DFT results

Within r2SCAN meta-GGA, cubic V6CoAs (space group Pm-3, No. 200) is found to have a total magnetic moment per formula unit of 2.2 μB.
monoclinic CsRb2PuI8 (space group P2/m, No. 10) was studied in r2SCAN+rVV10, where its total magnetic moment equals 0.00 μB/formula unit.
Within r2SCAN meta-GGA, rhombohedral Sc2ZrTi2N5 (space group R-3m, No. 166) is found to have a magnetic moment of 0.00 μB/formula unit.
trigonal BaGeSi (space group P3m1, No. 156) was studied in r2SCAN meta-GGA, where its net moment per formula unit equals 0.00 μB.
Within r2SCAN meta-GGA, CoAu2Ga2 (space group P3m1) (remark: another spin order may be lower) is found to have a net magnetic moment of 1.65 μB/formula unit.
Within r2SCAN meta-GGA, rhombohedral yttrium molybdate (Y2Mo3O12) (space group R-3c, No. 167) is found to have a net magnetic moment of 0.00 μB per formula unit.
Mg3Hg12FeS16 (space group I-43m) was studied in r2SCAN+rVV10 (remark: the magnetic order is undecided), where its net moment equals 0.00 μB/formula unit.
orthorhombic FeNi5 (space group Pmmm, No. 47) was studied in DFT-LDA (remark: another spin order may be lower), where its magnetic moment equals 5.66 μB/formula unit.
orthorhombic K3Hg11 (space group Immm, No. 71) was studied in r2SCAN meta-GGA, where its total magnetic moment per formula unit equals 0.00 μB.
monoclinic Ni7Pd3 (space group C2/m, No. 12) was studied in r2SCAN meta-GGA, where its magnetic moment equals 6.65 μB per formula unit.
Ge2VSbTe5 (space group P3m1) was studied in DFT-LDA (remark: another spin order may be lower), where its total magnetic moment equals 2.04 μB per formula unit.
orthorhombic EuCdGeSe4 (space group Ama2, No. 40) was studied in r2SCAN0 (remark: in its own antiferromagnetic order), where its net magnetic moment equals 0.00 μB per formula unit.
Within DFT (PBEsol), Cu2Sb (space group P4/nmm) is found to have a magnetic moment of 0.00 μB per formula unit.
Within r2SCAN+rVV10, trigonal CaPbMgTe3 (space group P3m1, No. 156) is found to have a net moment per formula unit of 0.00 μB.
trigonal TiNb2Se6 (space group P-3m1, No. 164) was studied in r2SCAN+rVV10 (remark: the magnetic order is undecided), where its net moment equals 1.70 μB/formula unit.
PbPd8O2(Se2O5)7(SeO3) (space group P1) was studied in HSE06+D3, where its total magnetic moment per formula unit equals 2.00 μB.
Within r2SCAN+rVV10, tetragonal Tb2ZnSb4 (space group P-4m2, No. 115) (remark: 4f moments left out) is found to have a total spin moment of 0.00 μB per formula unit.
Within r2SCAN meta-GGA, tetragonal RuCu2Zn5 (space group I4/mmm, No. 139) is found to have a magnetic moment of 0.00 μB per formula unit.
monoclinic HfTi2VSe8 (space group P2/m, No. 10) was studied in BEEF-vdW (remark: another spin order may be lower), where its total magnetic moment equals 1.32 μB per formula unit.
triclinic Ge2WO5 (space group P1, No. 1) was studied in r2SCAN meta-GGA, where its magnetic moment equals 0.00 μB per formula unit.
Within DFT (PBE), cubic CuV2Se4 (space group Fd-3m, No. 227) is found to have a total magnetic moment per formula unit of 3.04 μB.
hexagonal PuRhIn (space group P-62m, No. 189) was studied in optB88-vdW (remark: not the ground state), where its total magnetization per formula unit equals 5.17 Bohr magnetons.
Within r2SCAN meta-GGA, rhombohedral Bi3O3Se (space group R-3, No. 148) is found to have a net moment of 0.00 μB/formula unit.
Within r2SCAN meta-GGA, cubic NaBiInF6 (space group F-43m, No. 216) is found to have a total magnetization per formula unit of 0.00 Bohr magnetons.